Computed values

Task: estimate the SevenNet-l3i5 (machine-learned potential) result for NbNi$_{6}$Ga (P$\bar{6}$m2).
Answer: cell volume 95.18 Å³ and number of formula units Z 1